PdCrO2 in R-3m was studied in BLYP (remark: in its own antiferromagnetic order), where its total spin moment per formula unit equals 0.00 μB.
CuFeOSe in P3m1 was studied in GGA-PBE (remark: not the ground state), where its total spin moment equals 4.31 μB/formula unit.
Within GGA-PBEsol, HfCoSi in F-43m (remark: another spin order may be lower) is found to have a net moment per formula unit of 0.77 μB.
CeYbS3 in Cmcm was studied in r²SCAN, where its net magnetic moment equals 0.00 μB/formula unit.
Within r²SCAN, ZnInGaO4 in R3m is found to have a total magnetic moment of 0.00 μB per formula unit.
Within r²SCAN, Fe5RhO9 in P3c1 is found to have a total spin moment of 0.00 μB/formula unit.
Ru2ZrSb in I4/mmm was studied in r²SCAN (remark: the magnetic order is undecided), where its magnetic moment per formula unit equals 1.0 μB.
Within HSEsol, Sc3TiO6 in P-62m (remark: another spin order may be lower) is found to have a magnetic moment of 0.99 μB per formula unit.